r²SCAN predicts that tetragonal BaZn4 (I4/mmm, #139) has an energy above the convex hull of 60 meV/atom, an E_coh of 1.78 eV per atom, a DOS at E_F of 0.59 per eV per atom, a Sommerfeld parameter γ from the bare DOS at E_F of 6.90 mJ/(mol K²) and a density of 6.02 g/cm³.

r²SCAN predicts that hexagonal Nb4NiS8 (P6_3/mmc, #194) has an energy above the convex hull of 0.0 meV/atom, an E_coh of 5.36 eV per atom, a DOS at E_F of 0.31 per eV per atom, a Sommerfeld parameter γ from the bare DOS at E_F of 9.6 mJ/(mol K²) and a density of 4.91 g/cm³.

r²SCAN predicts that orthorhombic Ge5Mn2Zr4 (Ibam, #72) has an energy above the convex hull of 50 meV/atom, an E_coh of 5.09 eV per atom, a DOS at E_F of 0.38 per eV per atom, a Sommerfeld parameter γ from the bare DOS at E_F of 9.9 mJ/(mol K²) and a density of 7.18 g/cm³.

r²SCAN predicts that orthorhombic GeHfNb (Pnma, #62) has an energy above the convex hull of 0.0 meV/atom, an E_coh of 6.25 eV per atom, a DOS at E_F of 0.46 per eV per atom, a Sommerfeld parameter γ from the bare DOS at E_F of 3.27 mJ/(mol K²), a density of 10.46 g/cm³ and a SOC-corrected formation energy of -0.696 eV per atom.

r²SCAN+rVV10 gives monoclinic BaCeSe4 (C2/m, #12) an energy above the convex hull of 0.0 meV/atom, an E_coh of 4.68 eV per atom, a DOS at E_F of 0.53 per eV per atom, a Sommerfeld parameter γ from the bare DOS at E_F of 7.44 mJ/(mol K²) and a density of 5.83 g/cm³.

r²SCAN gives orthorhombic In5La2Zn3 (Ibam, #72) an energy above the convex hull of 27 meV/atom, an E_coh of 2.91 eV per atom, a DOS at E_F of 0.27 per eV per atom, a Sommerfeld parameter γ from the bare DOS at E_F of 6.4 mJ/(mol K²) and a density of 7.31 g/cm³.

r²SCAN gives cubic AlHfNiPt (F-43m, #216) an energy above the convex hull of 85 meV/atom, an E_coh of 5.94 eV per atom, a DOS at E_F of 0.58 per eV per atom, a Sommerfeld parameter γ from the bare DOS at E_F of 5.44 mJ/(mol K²), a density of 12.5 g/cm³ and a SOC-corrected formation energy of -0.862 eV per atom.

r²SCAN predicts that CaZn5 (P6/mmm) has an energy above the convex hull of 0.0 meV/atom, an E_coh of 1.84 eV per atom, a DOS at E_F of 0.31 per eV per atom, a Sommerfeld parameter γ from the bare DOS at E_F of 4.32 mJ/(mol K²) and a density of 5.97 g/cm³.

r²SCAN+rVV10 predicts that orthorhombic As9Ba7Ga4 (Pmmn, #59) has an energy above the convex hull of 0.0 meV/atom, an E_coh of 3.88 eV per atom, a DOS at E_F of 0.03 per eV per atom, a Sommerfeld parameter γ from the bare DOS at E_F of 1.6 mJ/(mol K²) and a density of 5.42 g/cm³. Experiment gives As9Ba7Ga4 (Pmmn) a density of 5.4 g/cm³ (orthorhombic, single crystal, calculated from X-ray cell).

r²SCAN predicts that monoclinic Ge4Ni3Pd (Pm, #6) has an energy above the convex hull of 19 meV/atom, an E_coh of 4.48 eV per atom, a DOS at E_F of 0.30 per eV per atom, a Sommerfeld parameter γ from the bare DOS at E_F of 5.60 mJ/(mol K²) and a density of 8.48 g/cm³.

r²SCAN predicts that tetragonal ordered Fe2NiGe0.5Si0.5 (P-4m2, #115) has an energy above the convex hull of 29 meV/atom, an E_coh of 4.78 eV per atom, a DOS at E_F of 0.43 per eV per atom, a Sommerfeld parameter γ from the bare DOS at E_F of 4.08 mJ/(mol K²) and a density of 8.01 g/cm³.

r²SCAN gives monoclinic Al8Mg3 (C2/m, #12) an energy above the convex hull of 35 meV/atom, an E_coh of 3.05 eV per atom, a DOS at E_F of 0.37 per eV per atom, a Sommerfeld parameter γ from the bare DOS at E_F of 9.7 mJ/(mol K²) and a density of 2.49 g/cm³.

r²SCAN predicts that monoclinic Co4Ti3Zr2 (P2_1/c, #14) has an energy above the convex hull of 135 meV/atom, an E_coh of 5.13 eV per atom, a DOS at E_F of 0.80 per eV per atom, a Sommerfeld parameter γ from the bare DOS at E_F of 16.92 mJ/(mol K²) and a density of 6.95 g/cm³.

r²SCAN predicts that tetragonal InMnPdRh (I-4m2, #119) has an energy above the convex hull of 0.0 meV/atom, an E_coh of 4.35 eV per atom, a DOS at E_F of 0.16 per eV per atom, a Sommerfeld parameter γ from the bare DOS at E_F of 1.52 mJ/(mol K²) and a density of 10.06 g/cm³.

r²SCAN+rVV10 gives orthorhombic Br3ClCuRb2 (Immm, #71) an energy above the convex hull of 21 meV/atom, an E_coh of 3.06 eV per atom, a DOS at E_F of 0.18 per eV per atom, a Sommerfeld parameter γ from the bare DOS at E_F of 3.01 mJ/(mol K²) and a density of 4.05 g/cm³.

r²SCAN predicts that hexagonal Mg2Pt3Sc3 (P6_3/mcm, #193) has an energy above the convex hull of 0.0 meV/atom, an E_coh of 5.11 eV per atom, a DOS at E_F of 0.68 per eV per atom, a Sommerfeld parameter γ from the bare DOS at E_F of 12.80 mJ/(mol K²), a density of 8.44 g/cm³ and a SOC-corrected formation energy of -1.030 eV per atom.

r²SCAN gives Sr2NiRh3Sn4 (P-4m2) an energy above the convex hull of 36 meV/atom, an E_coh of 4.34 eV per atom, a DOS at E_F of 0.67 per eV per atom, a Sommerfeld parameter γ from the bare DOS at E_F of 15.8 mJ/(mol K²), a density of 7.67 g/cm³ and a SOC-corrected formation energy of -0.582 eV per atom.

r²SCAN+rVV10 gives monoclinic Cr2K3Te6V (C2/m, #12) an energy above the convex hull of 4 meV/atom, an E_coh of 3.33 eV per atom, a DOS at E_F of 0.22 per eV per atom, a Sommerfeld parameter γ from the bare DOS at E_F of 6.1 mJ/(mol K²), a density of 4.93 g/cm³ and a SOC-corrected formation energy of -0.807 eV per atom.

r²SCAN gives monoclinic Ir6RuV3 (P2_1/m, #11) an energy above the convex hull of 30 meV/atom, an E_coh of 6.79 eV per atom, a DOS at E_F of 0.55 per eV per atom, a Sommerfeld parameter γ from the bare DOS at E_F of 12.9 mJ/(mol K²), a density of 16.97 g/cm³ and a SOC-corrected formation energy of -0.489 eV per atom.

r²SCAN predicts that orthorhombic ordered Zr0.75Ti0.25 (Cmcm, #63) has an energy above the convex hull of 63 meV/atom, an E_coh of 5.38 eV per atom, a DOS at E_F of 0.81 per eV per atom, a Sommerfeld parameter γ from the bare DOS at E_F of 1.90 mJ/(mol K²) and a density of 6.06 g/cm³.

r²SCAN gives monoclinic Ga2NiPt (C2/m, #12) an energy above the convex hull of 110 meV/atom, an E_coh of 4.45 eV per atom, a DOS at E_F of 0.40 per eV per atom, a Sommerfeld parameter γ from the bare DOS at E_F of 3.80 mJ/(mol K²), a density of 11.02 g/cm³ and a SOC-corrected formation energy of -0.429 eV per atom.

r²SCAN gives tetragonal Co3PPa (I4mm, #107) an energy above the convex hull of 101 meV/atom, an E_coh of 5.34 eV per atom, a DOS at E_F of 0.53 per eV per atom, a Sommerfeld parameter γ from the bare DOS at E_F of 6.25 mJ/(mol K²), a density of 10.79 g/cm³ and a SOC-corrected formation energy of -0.573 eV per atom.

r²SCAN gives orthorhombic Ge4PdPt (Pnc2, #30) an energy above the convex hull of 84 meV/atom, an E_coh of 4.44 eV per atom, a DOS at E_F of 0.25 per eV per atom, a Sommerfeld parameter γ from the bare DOS at E_F of 3.60 mJ/(mol K²), a density of 9.10 g/cm³ and a SOC-corrected formation energy of -0.218 eV per atom.

r²SCAN+rVV10 gives triclinic C28H12F2I2N4S12 (P-1, #2) an energy above the convex hull of 403 meV/atom, an E_coh of 4.92 eV per atom, a DOS at E_F of 0.10 per eV per atom, a Sommerfeld parameter γ from the bare DOS at E_F of 13.8 mJ/(mol K²), a density of 2.15 g/cm³ and a SOC-corrected formation energy of 0.157 eV per atom.